DFT results

Crystal	Symmetry	Functional	Remark	Energy of formation [eV/atom]
ordered Cd0.25Zn0.75Se0.5S0.25Te0.25	Cm, No. 8	PET-OMAD-S (machine-learned potential)	-	-0.55
NiLu2GeF2	P3m1, No. 156	HSE06	-	-2.03
Ba2FeTaO6 (barium iron tantalate)	Fm-3m, No. 225	PBEsol	not the ground state	-2.66
PdNi3Ti3As4	Pm, No. 6	r²SCAN	-	-0.74